DFT results

Na3CoH6 (sodium cobalt hydride) (P21/c, #14) by PBE => unit-cell volume 201.6 Å³, number of formula units Z 2
intermetallic CrRuCo4Al2 (R-3m, #166) by r2SCAN => unit-cell volume (hexagonal axes) 285.3 Å³, number of formula units Z 3
SrDy2O4 (strontium dysprosium oxide) (Pnma, #62) by r2SCAN => unit-cell volume 408.2 Å³, number of formula units Z 4, volume per atom 14.58 Å³
Ta3VC3 (tantalum vanadium carbide) (R3m, #160) by r2SCAN => unit-cell volume (hexagonal axes) 245.9 Å³, number of atoms in the cell 21
beta-molybdenum monoboride (Cmcm, #63) by LAK => unit-cell volume (Z = 4) 84.58 Å³
In5Al2Sb3As4 (R3m, #160) by PET-OMAD-S (machine-learned potential) => unit-cell volume (hexagonal axes) 1231 Å³, number of atoms in the cell 42
CdAl2S4 (cadmium thioaluminate) (Imma, #74) by r2SCAN => unit-cell volume (28 atoms) 675.4 Å³
Cr3Pt5 (Cmmm) by r2SCAN => unit-cell volume (16 atoms) 233.4 Å³
intermetallic Ti2MoNi (P4/mmm, #123) by PBEsol => unit-cell volume (Z = 1) 56.95 Å³
Ba2GeSiO6 (Cm) by r2SCAN+rVV10 => unit-cell volume 327.8 Å³, number of formula units Z 2
Li2ZnGa (P63/mmc) by r2SCAN+rVV10 => unit-cell volume 132.4 Å³, number of atoms in the cell 8
Ba2SF2 (P-3m1, #164) by PBEsol => unit-cell volume (Z = 1) 120.4 Å³
Hf3Ni4Si4 (hafnium nickel silicide) (Immm, #71) by PBEsol => unit-cell volume 300.9 Å³, number of formula units Z 2
Fe3Co4B (iron cobalt boride) (Cmcm, #63) by PBE => unit-cell volume (32 atoms) 335.4 Å³
PbSiGe18 (Pm) by PBEsol => unit-cell volume (Z = 1) 469.1 Å³, volume per atom 23.46 Å³
GaAlAsSb (P3m1, #156) by CHGNet 0.3.0 (machine-learned potential) => unit-cell volume 105.4 Å³, number of atoms in the cell 4
GeWS2Te2 (P3m1, #156) by rev-vdW-DF2 => unit-cell volume (6 atoms) 134.9 Å³
intermetallic MnCo2Pb3 (Cmmm, #65) by PBEsol => unit-cell volume 224.9 Å³, number of atoms in the cell 12
intermetallic SrPd4In6 (I-42m, #121) by PET-OMat-S (machine-learned potential) => unit-cell volume (Z = 2) 511.3 Å³, volume per atom 23.24 Å³
La2CuGe6 (lanthanum copper germanide) (Amm2, #38) by r2SCAN => unit-cell volume (Z = 2) 386.6 Å³
CsCl-type RuSi (Pm-3m) by PET-MAD-S 1.6 (machine-learned potential) => unit-cell volume (Z = 1) 24.75 Å³
theta-Al2Cu (I4/mcm, #140) by rMS-RPBEl => unit-cell volume (12 atoms) 176.8 Å³
intermetallic Pt10InPb (Pmmm, #47) by HISS => unit-cell volume (Z = 1) 191.0 Å³
FeTeI (Pmmn) by r2SCAN+rVV10 => unit-cell volume 178.3 Å³, number of formula units Z 2
CuBrCl (P21/m, #11) by rVV10 => unit-cell volume (6 atoms) 142.2 Å³, volume per atom 23.69 Å³
MnFe4B2P (I4/mcm) by r2SCAN => unit-cell volume 312.0 Å³, number of formula units Z 4
TaNbN2 (tantalum niobium nitride) (P-6m2, #187) by SCAN => unit-cell volume 42.98 Å³, number of atoms in the cell 4, volume per atom 10.74 Å³
CuSiS3 (C2/m, #12) by rVV10 => unit-cell volume 409.5 Å³, number of formula units Z 4
intermetallic TaNiAl (Cmcm, #63) by r2SCAN => unit-cell volume 332.2 Å³, number of atoms in the cell 24
Gd(OH)3 (gadolinium hydroxide) (P63/m, #176) by r2SCAN => unit-cell volume 125.6 Å³, number of atoms in the cell 14
CsI3 (cesium triiodide) (R-3m, #166) by HSE06 => unit-cell volume (hexagonal axes, Z = 3) 607.1 Å³
MgZnNF (P-6m2, #187) by SevenNet-0 (machine-learned potential) => unit-cell volume 49.74 Å³, number of formula units Z 1, volume per atom 12.43 Å³